HfZr12Al3 (space group P4/mmm) was studied in r²SCAN, where its unit cell volume equals 345.0 Å³, its number of atoms in the cell equals 16 and its volume per atom equals 21.56 Å³.
Within HSE06, As1 Cu2 Hg2 I3 (space group P-4m2, No. 115) is found to have a unit cell volume of 253.7 Å³ and a number of atoms in the cell of 8.
Co1 Ru4 (space group R-3m, No. 166) was studied in PET-OMat-S (machine-learned potential), where its cell volume V (hexagonal axes, Z = 3) equals 199.7 Å³.
Within r²SCAN, NaTi5O3 (space group P-3m1) is found to have a unit cell volume of 230.4 Å³, a number of formula units Z of 2 and a volume per atom of 12.80 Å³.
Ca1 O6 V2 (space group C2/m, No. 12) was studied in HSE06, where its conventional cell volume equals 272.3 Å³ and its number of formula units Z equals 2.
O1 Zn1 (space group P3m1, No. 156) was studied in BEEF-vdW, where its cell volume (12 atoms) equals 151.1 Å³.
Within r²SCAN, As3 Mo2 (space group C2/m, No. 12) is found to have a volume of the unit cell (20 atoms) of 348.8 Å³.
Within PBEsol, Al2 Ni3 Pd1 Ta2 (space group P3m1, No. 156) is found to have a unit cell volume of 110.9 Å³ and a number of formula units Z of 1.
Ba2 Hf1 O6 Zr1 (space group P4/mmm, No. 123) was studied in MACE-MPA-0 (machine-learned potential), where its volume of the unit cell equals 151.4 Å³ and its number of formula units Z equals 1.
Within r²SCAN, Ga1 Hf2 P1 (space group Cmcm, No. 63) is found to have a cell volume (Z = 4) of 291.4 Å³ and a volume per atom of 18.21 Å³.
zinc-blende BeS (space group F-43m) was studied in r²SCAN, where its volume of the unit cell (8 atoms) equals 115.7 Å³.
Within r²SCAN+rVV10, Cd1 In1 Sb1 Te1 (space group Pca2_1, No. 29) is found to have a cell volume V of 554.7 Å³ and a number of atoms in the cell of 16.